Computed values

Ba$_{2}$SrCo$_{2}$O$_{6}$ [R-3m] by r²SCAN+U => energy above the convex hull 80 meV/atom, ρ 4.84 g/cm^3
Mg$_{3}$Ni$_{3}$PtO$_{8}$ [R-3m] by r²SCAN+U => energy above the convex hull 24 meV/atom, ρ 6.32 g/cm^3, spin-orbit-corrected formation energy per atom -1.864 eV per atom
Rb3Pr2PmO6 [C2/m] by r2SCAN meta-GGA (remark: 4f levels left out) => energy above the convex hull 1 meV/atom, ρ 5.66 g/cm^3
C$_{6}$H$_{12}$N$_{2}$O$_{3}$ [P-1] by r²SCAN+rVV10 => energy above the convex hull 101 meV/atom, cohesion energy 4.47 eV per atom, ρ 1.44 g/cm^3
NaTl$_{3}$Np$_{2}$Te$_{6}$ [C2/m] by r²SCAN+rVV10 => energy above the convex hull 37 meV/atom, cohesion energy 3.61 eV per atom, ρ 7.50 g/cm^3, spin-orbit-corrected formation energy per atom -0.813 eV per atom
Mg$_{2}$InCr$_{3}$S$_{8}$ [R-3m] by r2SCAN meta-GGA => energy above the convex hull 18 meV/atom, cohesion energy 4.03 eV per atom, ρ 3.46 g/cm^3
HgPoI [C2/m] by r²SCAN+rVV10 => energy above the convex hull 33 meV/atom, cohesion energy 1.75 eV per atom, ρ 7.73 g/cm^3, spin-orbit-corrected formation energy per atom -0.174 eV per atom
6H-BaTcO3 [P63/mmc] by r2SCAN meta-GGA => energy above the convex hull 0.0 meV/atom, cohesion energy 5.78 eV per atom, ρ 6.94 g/cm^3
CaSiF6 [Fm-3m] by r2SCAN meta-GGA => energy above the convex hull 0.0 meV/atom, cohesion energy 5.27 eV per atom, ρ 2.49 g/cm^3 [observed: CaSiF6 (phase not stated): density 2.66 g/cm³ (291 K)]
RbAcSe$_{2}$ [R-3m] by r²SCAN+rVV10 => energy above the convex hull 0.0 meV/atom, cohesion energy 4.61 eV per atom, ρ 5.44 g/cm^3, spin-orbit-corrected formation energy per atom -2.090 eV per atom
Cs2Hg2ThI6 [C2/m] by r²SCAN+rVV10 => energy above the convex hull 114 meV/atom, cohesion energy 2.87 eV per atom, ρ 5.38 g/cm^3, spin-orbit-corrected formation energy per atom -1.203 eV per atom
Sr(BrO$_{3}$)$_{2}$·H$_{2}$O [C2/c] by r2SCAN meta-GGA => energy above the convex hull 89 meV/atom, cohesion energy 3.23 eV per atom, ρ 3.80 g/cm^3 [observed: density 3.773 g/cm³]
SrPdIO$_{6}$ [C2] by r2SCAN meta-GGA => energy above the convex hull 11 meV/atom, cohesion energy 3.80 eV per atom, ρ 5.35 g/cm^3, spin-orbit-corrected formation energy per atom -1.105 eV per atom
Cs2NaYSb2 [Ibam] by r²SCAN+rVV10 => energy above the convex hull 0.0 meV/atom, cohesion energy 2.99 eV per atom, ρ 4.17 g/cm^3, spin-orbit-corrected formation energy per atom -0.890 eV per atom
Na$_{2}$Ti$_{3}$O$_{7}$ (disodium trititanate) [P2$_{1}$/m] by r2SCAN meta-GGA => energy above the convex hull 8 meV/atom, cohesion energy 6.03 eV per atom, ρ 3.46 g/cm^3 [observed: density 3.507 g/cm³]
C$_{20}$H$_{18}$O$_{2}$ [P-1] by r²SCAN+rVV10 => energy above the convex hull 181 meV/atom, cohesion energy 5.14 eV per atom, ρ 1.39 g/cm^3